{"compound": "monoclinic Ti2IrAl5", "space_group": "No. 12", "method": "LAK", "remark": "doubtful: it includes the strain energy of another functional's geometry", "enthalpy of formation [eV atom⁻¹]": -0.47}
{"compound": "trigonal Zr3TeCl7", "space_group": "No. 156", "method": "r2SCAN+rVV10", "magnetic moment per atom [μ_B/atom]": 0.00}
{"compound": "trigonal GaIn3N3As", "space_group": "No. 156", "method": "HSE12s", "remark": "without LO-TO splitting", "highest Γ-point phonon frequency [cm^-1]": 634}
{"compound": "film of cubic ScPtSb(110) on tetragonal CuInS2(110)", "method": "r2SCAN+rVV10 with HSE06 band edges", "valence band offset (ScPtSb relative to CuInS2) [eV]": 0.987, "conduction band offset (ScPtSb relative to CuInS2) [eV]": 0.576}
{"compound": "orthorhombic ordered Mg0.2Cd0.4Zn0.4O", "space_group": "No. 20", "method": "SG4", "median ħω of optical transitions [eV]": 4.285, "energy per atom referenced to the I-4m2 atomic arrangement [meV atom⁻¹]": -4.274}
{"compound": "crystalline TaWC2 on top of a-HfO2, interfacial oxygen 7 nm⁻²", "method": "DFT (r2SCAN)", "remark": "a learned potential made the glass", "vacuum WF of the gate electrode with the dielectric removed [eV]": 5.476}
{"compound": "Mg2ZrS4", "space_group": "P4122", "method": "r2SCAN shifted to the HSE06 gap", "ordinary refractive index at 589 nm": 2.59, "refractive index along the c axis at 589 nm": 2.60}
{"compound": "hexagonal NbAu2(11-20)/Ruddlesden-Popper Ca3Ti2O7(100) interface", "method": "r2SCAN+rVV10", "remark": "this method failed a lab check: work of separation", "ideal work of separation (W_sep) [J/m²]": 1.49}
{"compound": "orthorhombic CaHN", "space_group": "No. 62", "method": "vdW-DF-cx", "enthalpy of formation [eV atom⁻¹]": -1.08}
{"compound": "P4/nmm BiOF(001) on F-43m BAs(110)", "method": "r2SCAN+rVV10", "ideal work of separation (W_sep) [J/m²]": 0.469, "shortest nearest-neighbour distance across the interface [Å]": 1.44, "interface dipole Δ [eV]": -1.48}
{"compound": "C12H12CoN10O10S2", "space_group": "P-1", "method": "r2SCAN+rVV10", "valence-band separation Ev1 − Ev2 within the VBM spin channel [eV]": 0.09, "magnitude of the VBM offset between spin channels [eV]": 0.27}
{"compound": "KLiZrTe3", "space_group": "P21/m", "method": "r2SCAN+rVV10", "calculated direct band gap with SOC [eV]": 0.37}